{"compound": "As2 S1 Te2", "space_group": "R-3m, No. 166", "method": "r2SCAN+rVV10", "total magnetization [μB per formula unit]": 0.00}
{"compound": "tungsten trioxide", "space_group": "Pnma, No. 62", "method": "r2SCAN+U", "total spin moment [μB/formula unit]": 0.00}
{"compound": "beta-iron monoboride", "method": "GGA-PBE", "magnetic moment per formula unit [μB]": 1.17}
{"compound": "Cr4 Cu1 O1 S7 V1", "space_group": "R3m, No. 160", "method": "r²SCAN", "net moment [μB/formula unit]": 14.0}
{"compound": "Co2Cr3NiO8", "space_group": "R-3m", "method": "PBE+U", "remark": "another spin order may be lower", "magnetic moment [μB per formula unit]": 4.00}
{"compound": "cobalt oxyhydroxide", "space_group": "Pnnm, No. 58", "method": "GGA-PBEsol", "magnetic moment [μB/formula unit]": 0.00}
{"compound": "B1 Nb1 Pt1", "space_group": "Pnma, No. 62", "method": "r²SCAN", "total magnetization [μB per formula unit]": 0.00}
{"compound": "Ag3 As2 O7", "space_group": "Pnma, No. 62", "method": "r²SCAN", "total spin moment per formula unit [μB]": 0.62}
{"compound": "Bi6 Hf9 Te16", "space_group": "P3, No. 143", "method": "r2SCAN+rVV10", "net moment per formula unit [μB]": 0.00}
{"compound": "DyNbO4", "space_group": "C2/c", "method": "optPBE-vdW", "remark": "other calculations of this phase find no net moment", "net moment per formula unit [μB]": 5.00}
{"compound": "Mg1 Mn1 Pt1", "space_group": "Pnma, No. 62", "method": "r²SCAN", "magnetic moment per formula unit [μB]": 0.00}
{"compound": "Ag2 Al1 Li1", "space_group": "Fm-3m, No. 225", "method": "r²SCAN", "total magnetic moment [μB/formula unit]": 0.00}
{"compound": "Re1 S1 Te1", "space_group": "P-6m2, No. 187", "method": "PBE+D3(BJ)", "magnetic moment per formula unit [μB]": 0.21}
{"compound": "Ni7 W1", "space_group": "Fm-3m, No. 225", "method": "r²SCAN", "remark": "another spin order may be lower", "magnetic moment per formula unit [μB]": 1.69}
{"compound": "As3 Cd4 Na1", "space_group": "R-3m, No. 166", "method": "HSE", "magnetic moment [μB/formula unit]": 0.00}
{"compound": "Ag1 Cr3 F10", "space_group": "P63mc, No. 186", "method": "PBE+U", "remark": "another spin order may be lower", "magnetic moment [μB per formula unit]": 9.00}
{"compound": "Al7 K1 Mg1 Nb8 O48 Sr15", "space_group": "Cm, No. 8", "method": "r²SCAN", "net magnetic moment [μB/formula unit]": 0.00}
{"compound": "LuYRh2", "space_group": "P4/mmm", "method": "r²SCAN", "magnetic moment [μB/formula unit]": 0.00}
{"compound": "Ag1 Ba3 Cl1 O6 Te1", "space_group": "P21/m, No. 11", "method": "r²SCAN", "total magnetization [μB per formula unit]": 0.00}
{"compound": "Gd2Sn2O7", "space_group": "Fd-3m", "method": "r²SCAN", "net moment [μB/formula unit]": 0.00}
{"compound": "Rb2Fe3HfF12", "space_group": "C2/m", "method": "r²SCAN", "remark": "another spin order may be lower", "magnetic moment [μB/formula unit]": 4.00}
{"compound": "In6IrO12", "space_group": "R-3", "method": "r²SCAN", "total spin moment [μB per formula unit]": 0.00}
{"compound": "iron telluride", "space_group": "P63/mmc, No. 194", "method": "r²SCAN", "remark": "other calculations of this phase find no net moment", "total spin moment [μB per formula unit]": 2.8}
{"compound": "NbMoV2Se8", "space_group": "Pmmm", "method": "WC", "remark": "doubtful; another spin order may be lower", "total magnetic moment [μB/formula unit]": 1.25}